{"compound": "SrAg2Zn", "space_group": "Pnma", "method": "DFT-r2SCAN", "unit cell volume [Å³]": 357.6, "number of atoms in the cell": 16, "volume per atom [Å³]": 22.35}
{"compound": "Ir2ZnIn4", "space_group": "#166", "method": "DFT-r2SCAN", "volume of the conventional unit cell (hexagonal axes, Z = 3) [Å³]": 456.1}
{"compound": "potassium aluminate", "space_group": "#166", "method": "DFT-r2SCAN", "volume of the unit cell (hexagonal axes) [Å³]": 133.7, "number of formula units Z": 3}
{"compound": "Sc3Ga5O12", "space_group": "Ia-3d", "method": "HSE06+D3", "volume of the conventional unit cell (Z = 8) [Å³]": 1669, "volume per atom [Å³]": 10.43}
{"compound": "Ho2Ni3Si5", "space_group": "#72", "method": "DFT-r2SCAN", "unit cell volume [Å³]": 587.2, "number of formula units Z": 4}
{"compound": "CdHg3Te4", "space_group": "#215", "method": "PET-OMAD-S (machine-learned potential)", "unit cell volume [Å³]": 276.4, "number of formula units Z": 1}
{"compound": "RbCsAu4P2", "space_group": "F222", "method": "r2SCAN+rVV10", "unit cell volume (32 atoms) [Å³]": 1018}
{"compound": "CoIrRu16", "space_group": "#12", "method": "DFT-r2SCAN", "volume of the unit cell (36 atoms) [Å³]": 484.7, "volume per atom [Å³]": 13.46}
{"compound": "Zr3Se", "space_group": "#86", "method": "DFT-r2SCAN", "volume of the unit cell (Z = 8) [Å³]": 659.5}
{"compound": "Rb2CaMgSb2", "space_group": "#115", "method": "DFT-HSE06", "unit cell volume [Å³]": 225.2, "number of formula units Z": 1, "volume per atom [Å³]": 37.54}
{"compound": "ScCuO2", "space_group": "#113", "method": "GAM", "volume of the conventional unit cell [Å³]": 92.74, "number of formula units Z": 2, "volume per atom [Å³]": 11.59}
{"compound": "Sn5C4Ge", "space_group": "Imm2", "method": "DFT-r2SCAN", "unit cell volume (20 atoms) [Å³]": 363.0}